Calculated properties

[HSE06] 4H-silicon carbide, B_C (remark: shallow levels aren't counted): highest thermodynamically stable charge state = 1 e, lowest stable q = -1 e